Calculated properties

* Mn2VF8 (manganese vanadium fluoride) (space group I-42m): r²SCAN+U ⟨V_Bader⟩(Mn) 9.5 Å^3, ⟨V_Bader⟩(V) 6.7 Å^3, ⟨V_Bader⟩(F) 12.2 Å^3
* Zr4AlC3 (zirconium aluminum carbide) (space group P6_3/mmc): r2SCAN ⟨V_Bader⟩(Zr) 13.0 Å^3, ⟨V_Bader⟩(Al) 26.3 Å^3, ⟨V_Bader⟩(C) 14.7 Å^3
* Na3Tm2ScS6 (sodium thulium scandium sulfide) (space group C2/m): r2SCAN ⟨V_Bader⟩(Na) 9.2 Å^3, ⟨V_Bader⟩(Tm) 14.2 Å^3, ⟨V_Bader⟩(Sc) 10.3 Å^3, ⟨V_Bader⟩(S) 31.6 Å^3
* Rb3Sc2USe6 (rubidium scandium uranium selenide) (space group C2/m): r²SCAN+rVV10 ⟨V_Bader⟩(Rb) 27.7 Å^3, ⟨V_Bader⟩(Sc) 11.2 Å^3, ⟨V_Bader⟩(U) 22.2 Å^3, ⟨V_Bader⟩(Se) 36.2 Å^3